compound & symmetry & case & functional & result \\
\hline
BaCaFe4O7 & Cc & - & r2SCAN+U & gap slope with pressure -8.0 meV/GPa; calculated gap slope with log volume 0.80 eV; calculated least direct gap slope with log volume 0.80 eV; log moment slope with log volume 0.11; hydrostatic bulk modulus 99.7 GPa \\
triclinic Te$_3$SeO$_8$(001)/cubic RuSi(110) junction & - & - & r2SCAN+rVV10 & work of separation 1.73 J/m²; shortest distance across 1.64 Å; interface dipole -0.71 eV \\
Pb$_2$Te$_3$O$_8$ & Cmcm & (100) facet & r2SCAN meta-GGA & surface energy 0.16 J/m² \\
D022 TaPd$_3$ & - & - & DFT (PBEsol) & density of states within about 0.2 eV of the Fermi level 0.354 states/eV per atom; mean Fermi velocity 5.319 10⁵ m/s; Drude plasma energy (mean over directions) 4.472 eV; Drude plasma energy (in the basal plane) 4.662 eV; Drude plasma energy (along c) 4.065 eV; resistivity times mean free path, ρλ (mean over directions) 14.87 10⁻¹⁶ Ω m² \\